Simulation summary

crystal & symmetry & system & theory & remark & result \\
\hline
In₂Se₃ & Cc & - & r2SCAN + spin-orbit coupling & The undoped crystal's own electrons and holes change the coefficient by 10 μV/K or more up to 10¹⁸ per cm³ at 900 K, and the second set's often at heavier doping and lower temperature too. Those values hang on the gap, and on giving electrons and holes the same relaxation time. r2SCAN usually makes a gap too narrow. HSE06 gives these bands a gap of 1.43 eV & thermoelectric power of the undoped crystal along its lowest-resistivity direction at 600 K -344 uV/K; thermoelectric power of the undoped crystal along its lowest-resistivity direction at 900 K -281 uV/K; intrinsic thermopower along the second most conductive direction at 600 K -758 uV/K; intrinsic thermopower along the second most conductive direction at 900 K -521 uV/K; intrinsic S at T = 600 K along the principal axis with the smallest σ -823 uV/K; intrinsic S at T = 900 K along the principal axis with the smallest σ -561 uV/K \\
HoSeH & P6̄m2 & - & BEEF-vdW & not the ground state & E_f -1.19 eV per atom \\
ZnC4N2S4O8F12 & P21/c & (10-1) surface, ending in F (out of OF) over F (out of NF), C, F, O, SF, O, N (out of NF), CF, O (out of OF), F, O, S, Zn, S, O, F, OF, CF, NF, C, O, F, SF, O, O, SF, F, O, C, NF, CF, OF and F, from the bulk band edges & HSE & - & VBM depth below vacuum 9.02 eV \\
Cd₂OTe & I4̄2d & biaxially strained by +1.5% in the (001) plane & PET-OMat-S (machine-learned potential) & - & frequency of the lowest Γ-point optical mode (negative values denote imaginary frequencies) 39.08 cm^-1 \\
La₂ZnRhO₆ & R3̄ & - & HSE & - & calculated E_gap 1.40 eV \\
Ga3AlP4 & P-43m & - & r2SCANh & - & cell volume per atom 20.2 A^3/atom \\
Mg3Cd3Te2Se4 & P-4m2 & - & r2SCAN+rVV10 & - & calculated E_gap 1.67 eV \\
Ca₂LaMoO₆ & P1̄ & - & r2SCAN+U & - & shortest Mo–O bond length 1.92 angstrom; shortest Ca–O bond length 2.28 angstrom; shortest La–O bond length 2.40 angstrom \\
La₃P₂Te & P3̄m1 & (0001) surface, half a layer of Te termination above La & r2SCAN+rVV10 & - & work function 4.58 eV \\
FeTe₂O₅Br & P2₁/c & - & AM05 & - & cell length a 13.471 angstrom; cell length b 6.628 angstrom; cell parameter along the c axis 14.385 angstrom; β 108.19 ° \\
ordered CrTeI₀.₅Cl₀.₅ & Pmm2 & - & r2SCAN+rVV10 & - & Js 0.43 T; spin polarization of the density of states at the Fermi level 67 % \\
Dy₂Ni₂Al & Immm & - & r²SCAN & - & smallest nickel–nickel separation d_min 2.51 angstrom; shortest Ni–Al bond length 2.52 angstrom; shortest Dy–Ni bond length 2.84 angstrom \\
KAsO₃ & P2₁2₁2₁ & (001) surface, O termination above K, from the bulk band edges & HSE & - & VBM depth below vacuum 7.89 eV \\
BiTi₂TaO₈ & C2/m & - & HSE & - & calculated E_gap 3.42 eV \\
MnCoGa₆ & Cmmm & double counting: fixed, kelvin: 600 & PBEsol+DMFT at 600 K with a fixed double counting, paramagnetic & - & charge gap of the paramagnetic DMFT solution 0.0 eV; effective mass enhancement from dynamical mean-field theory 1.40; Sommerfeld constant per formula unit calculated within DMFT 7.1 mJ/(mol K²); long-lived local magnetic moment (DMFT) 0.40 μB; DMFT local moment μ_loc (instantaneous) 1.99 μB \\
SrZn11 & I41/amd & - & r²SCAN & - & shear modulus μ 58.3 GPa; tensile modulus 141 GPa; Poisson ratio 0.21; density ρ 7.02 g/cm^3; modulus of hydrostatic compression 81.6 GPa; Ranganathan–Ostoja-Starzewski anisotropy index 0.01 \\
Ca₂ZnGe₃ & P6₃/mmc & - & r²SCAN & - & interband ε2 at 0.5 eV 9.0; interband ε2 at 0.75 eV 6.5; interband ε2 at 1 eV 7.1; interband ε2 at 1.25 eV 9.8; interband ε2 at 1.5 eV 12; interband ε2 at 2 eV 20 \\
Sn₃Te & P4/mmm & - & r2SCAN+rVV10 & - & cell volume per atom 29.6 A^3/atom \\
LaCo₂In₂B & P4/mmm & - & PBEsol+DMFT & - & calculated E_gap 0.00 eV \\
Ba₃LaLuS₆ & R3̄c & - & r2SCAN + spin-orbit coupling & - & valence-band spin-orbit splitting ΔSO 0.13 eV; valence-band spin splitting 0.00 meV; coefficient α of the SOC-induced valence-band spin splitting 0.00 eV Å; spin-splitting energy ΔE (CB) 0.00 meV; CB spin-splitting coefficient α 0.00 eV Å \\
Fe₅Pt₄Au & P4/mmm & - & r²SCAN & - & bulk elastic modulus 204 GPa \\
Mn₄Ni₇Ge₆ & Im3̄m & - & r²SCAN & - & E_f -0.29 eV per atom \\
beta-Ga₂O₃ & - & carbon–fluorine complex (C_O–F_O) & PBE0 & C_O–F_O(+5) may not be converged; the host may rearrange around C_O–F_O(+3) & (+5/+3) transition level above the valence band 2.26 eV \\
K₂MgSiTe₄ & I4̄2m & - & r2SCAN+rVV10 & - & energy above the convex hull 0.0 meV atom⁻¹; energy of cohesion 3.19 eV per atom; density ρ 4.13 g/cm^3; formation energy with SOC -0.868 eV per atom \\